{"compound": "Ca3PtPd8", "space_group": "R-3m", "method": "PET-OMAD-S (machine-learned potential)", "formation energy [eV per atom]": -0.56}
{"compound": "GeVO₄", "space_group": "Cmmm", "method": "r²SCAN+U", "formation energy [eV per atom]": -2.19}
{"compound": "C4H12AgNSe5", "space_group": "Cc", "method": "r²SCAN+rVV10", "formation energy [eV per atom]": -0.12}
{"compound": "C₁₀H₁₅Br₂Cl₃O", "space_group": "P2₁", "method": "r²SCAN+rVV10", "formation energy [eV per atom]": -0.22}
{"compound": "KScNpCl₆", "space_group": "C2/c", "method": "r²SCAN+U", "formation energy [eV per atom]": -2.29}
{"compound": "V₂Te₂O₇F₂", "space_group": "P1̄", "method": "r²SCAN+U+rVV10", "formation energy [eV per atom]": -1.99}
{"compound": "Ac₂O₂Te", "space_group": "I4/mmm", "method": "r2SCAN meta-GGA", "formation energy [eV per atom]": -3.28}
{"compound": "MoMnGaC", "space_group": "P3̄m1", "method": "DFT (PBEsol)", "formation energy [eV per atom]": -0.20}
{"compound": "TaFe₂Pd₉", "space_group": "P4/mmm", "method": "r2SCAN meta-GGA", "formation energy [eV per atom]": -0.28}
{"compound": "SrIr₂O₅", "space_group": "Pmma", "method": "r2SCAN meta-GGA", "formation energy [eV per atom]": -1.46}
{"compound": "Y3Pd2Ga4", "space_group": "C2/m", "method": "r2SCAN meta-GGA", "formation energy [eV per atom]": -0.89}
{"compound": "nickel sulfate", "space_group": "Cmcm", "method": "r²SCAN+U", "formation energy [eV per atom]": -1.52, "experiment": "formation enthalpy = -873.2 kJ/mol (orthorhombic, 298 K)"}
{"compound": "Sb₆S₄Se₂Te₃", "space_group": "Cm", "method": "r²SCAN+D3(BJ)", "remark": "doubtful: it includes the strain energy of another functional's geometry", "formation energy [eV per atom]": -0.24}
{"compound": "Pb₂S₃", "space_group": "C2/c", "method": "r2SCAN meta-GGA", "remark": "doubtful: it includes the strain energy of another functional's geometry", "formation energy [eV per atom]": -0.46}
{"compound": "CeRh₂Sn", "space_group": "Amm2", "method": "r2SCAN meta-GGA", "formation energy [eV per atom]": -0.84}
{"compound": "MnGa₂I₂Br₆", "space_group": "C2/m", "method": "r²SCAN+U+rVV10", "formation energy [eV per atom]": -0.90}